First-principles data

At the DFT-r2SCAN level, LaAuZn2Ga in Imm2 shows a states at the Fermi level of 0.55 per eV per atom.
According to DFT-HSE06, Tl3Mn2SnF9 in P-3m1 has a theoretical band gap of 3.26 eV.
According to an optimally tuned hybrid (PBE-based), RuMo2Se4 in P-1 has a tuned share of exact exchange at short range of 19.3 % and a spread of the Wannier function that it's tuned on of 2.95 Å².
According to DFT-r2SCAN, stannite Ag2CdSnSe4 (+4.5% biaxial strain in the (110) plane, other dimensions held) (remark: doubtful: the gap is so narrow that the bands may be crossed or inverted) has a theoretical smallest direct gap of 0.046 eV.